AcGaO3 in R-3c was studied in HSE06 hybrid DFT, where its volume equals 12.2 Å³/atom.
Within r2SCANh, double perovskite barium manganese tungstate is found to have a net magnetic moment of 0.00 μB/atom.